HSE predicts that CuP2 (P2_1/c) has a unit cell volume (Z = 4) of 194.4 Å³.
PET-OMAD-S (machine-learned potential) gives TiMo2Al (P4/mmm) a volume of the conventional unit cell (Z = 1) of 61.26 Å³ and a volume per atom of 15.32 Å³.